N-type carriers in rhombohedral YAg3S3 in No. 148 was studied in r2SCAN + spin-orbit coupling, where its Seebeck coefficient (1e+18 cm⁻³ doping, 600 K) equals -522 μV/K, its Seebeck coefficient (1e+19 cm⁻³ doping, 600 K) equals -330 μV/K, its Seebeck coefficient (1e+20 cm⁻³ doping, 600 K) equals -181 μV/K and its Seebeck coefficient (1e+21 cm⁻³ doping, 600 K) equals -105 μV/K.
monoclinic Co2FeRuS5 in No. 12 was studied in r2SCAN+rVV10, where its atomic volume equals 17 Å3/atom.
Within r2SCAN+rVV10, FrAmCl3 in I4/mcm is found to have an electron density-of-states effective mass of 0.21 m_e, an effective DOS N_c (T = 300 K) of 2.4e+18 cm^-3, a separation between the lowest conduction band and the next one of the same spin of 0.32 eV, a separation between the spin-up and spin-down conduction band minima of 0.24 eV, an effective mass of a hole (m*_h) of 3.0 m_e and a density of states effective mass of holes of 3.9 m_e.
orthorhombic MnAl2B(010) surface in No. 63 was studied in DFT-r2SCAN, where its work function φ equals 4.6 eV.
Within DFT-r2SCAN, tetragonal Fe4Al9 in No. 139 is found to have an atomic volume of 13 Å3/atom.
Within DFT-r2SCAN, orthorhombic Ca2LaRhPt2Pb3 in No. 38 is found to have an absolute value of the nuclear quadrupole coupling constant of lanthanum of 14.4 MHz, a highest zero-field quadrupole resonance frequency of the La nuclei of 2.84 MHz, an electric field gradient V_zz at Rh of 7.42 ×10²¹ V/m² and a quadrupole asymmetry parameter for rhodium of 0.23.
Within DFT-PBEsol, tetragonal K2TlVSe4 in No. 121 (at 1 GPa) (remark: without LO-TO splitting) is found to have a maximum zone-center phonon frequency (no LO-TO splitting) of 375 1/cm.
A N_Te center in monoclinic Ba6Te3SeS2 in No. 12 (Wyckoff position 4g (0, 0.34, 0)) was studied in DD-RSH-CAM, where its (+1/0) charge transition level above the VBM equals 1.42 eV, its (+1/0) charge transition level below the CBM equals 1.45 eV, its (0/−1) charge transition level above the VBM equals 1.97 eV and its (0/−1) charge transition level below the CBM equals 0.91 eV.
Within r2SCAN+U, monoclinic Y2W2O7 in No. 12 is found to have a magnetic moment of 0.0 μB per atom.
tetragonal Rb2(O2)2Cl in No. 136 was studied in r2SCAN+rVV10, where its formation energy per atom equals -1.0 eV atom⁻¹.
Within r2SCAN+rVV10, Fd-3m Ge(110) on top of Pnma LaGaO3(100) is found to have an ideal work of separation of 1.42 J/m2, a d_min (film–substrate) of 1.95 Å and an interfacial dipole of 1.92 eV.
wurtzite-stannite Li2CdGeS4 was studied in DFT-r2SCAN, where its shear modulus G equals 18.0 GPa, its Young modulus equals 47.3 GPa, its Poisson's ratio equals 0.31, its mass density equals 3.18 g/cm³, its bulk modulus (K) equals 41.8 GPa and its elastic anisotropy (universal index) equals 0.25.